DFT results

At the r2SCAN+rVV10 level, C16H16BFeP (space group P-1) shows an energy above hull of 235 meV/atom, a cohesive energy of 4.96 eV/atom and a density of 1.52 g/cm³. According to r2SCAN+rVV10, Cs2PdCrS4 (space group Fddd, #70) has an energy above hull of 111 meV/atom, a cohesive energy of 3.73 eV/atom and a density of 4.10 g/cm³. According to r2SCAN+U+rVV10, Cs2RbCrCl6 (space group Fm-3m, #225) has an energy above hull of 11 meV/atom and a density of 3.28 g/cm³. According to r²SCAN, Li2MgTiO4 (space group I-4m2, #119) has an energy above hull of 28 meV/atom, a cohesive energy of 5.48 eV/atom and a density of 3.51 g/cm³.